Calculations on ZrTiMn4 (F-43m) with BLYP yield a total spin moment of 2.48 μB per formula unit.

With optB86b-vdW, we obtain for Ca2La3N4 (C2/m) (remark: the magnetic order is undecided) a total spin moment of 0.67 μB per formula unit.

With r2SCAN, we obtain for TlNb13O33 (Pmmm) a total spin moment of 0.00 μB per formula unit.

With PBEsol+SOC, we obtain for ilmenite-type ZnMnO3 a total spin moment of 3.00 μB per formula unit.

Calculations on CrPd9Bi2 (P4/mmm) with r2SCAN yield a total spin moment of 0.00 μB per formula unit.

With HSE06, we obtain for lithium bismuthate (LiBiO3) (R-3) a total spin moment of 0.00 μB per formula unit.

Calculations on D019 Co3Pt with r2SCAN yield a total spin moment of 6.0 μB per formula unit.

Calculations on CoIrAl2 (P4/mmm) with optB86b-vdW yield a total spin moment of 0.22 μB per formula unit.

Calculations on BiSbRuFeO6 (R3) with SCAN (remark: another spin order may be lower) yield a total spin moment of 4.01 μB per formula unit.

Calculations on La2FeAlO6 (Fm-3m) with PBE (remark: another spin order may be lower) yield a total spin moment of 5.0 μB per formula unit.

Calculations on Pt2PdFe9 (P4/mmm) with r2SCAN (remark: another spin order may be lower) yield a total spin moment of 27.12 μB per formula unit.

With r2SCAN, we obtain for RbLuF4 (Pmma) a total spin moment of 0.00 μB per formula unit.

With r2SCAN, we obtain for PaCo6Si4 (P-6m2) a total spin moment of 0.00 μB per formula unit.

With r2SCAN, we obtain for RbPtUS3 (Cmcm) a total spin moment of 1.36 μB per formula unit.

Calculations on CuPd2PtO6 (Cmmm) with r2SCAN yield a total spin moment of 0.88 μB per formula unit.

Calculations on NiGeO3 (Pbca) with r2SCAN+U yield a total spin moment of 0.00 μB per formula unit.

Calculations on Ge2Sb2Te (R-3m) with r2SCAN+rVV10 yield a total spin moment of 0.00 μB per formula unit.

With TM, we obtain for Ba2SrFe2PbO9 (P-3m1) (remark: another spin order may be lower) a total spin moment of 7.94 μB per formula unit.

Calculations on Li3Al5Te8 (P1) with r2SCAN+rVV10 yield a total spin moment of 0.00 μB per formula unit.

With HSE06, we obtain for Sr4Zr3TiO12 (P-1) a total spin moment of 0.00 μB per formula unit.

With rev-vdW-DF2, we obtain for NbMo2ReS8 (P3m1) a total spin moment of 0.32 μB per formula unit.

With HSE06+D3, we obtain for skippenite (Bi2TeSe2) a total spin moment of 0.00 μB per formula unit.

Calculations on ZrMn6AlSn5 (P-6m2) with r2SCAN yield a total spin moment of 0.00 μB per formula unit.

With HSE06, we obtain for Hf3Zr4SiO16 (P-42m) a total spin moment of 0.00 μB per formula unit.